rock-salt ScBi in Fm-3m, #225 | PBEsol + SOC | maximum phonon energy: 27 meV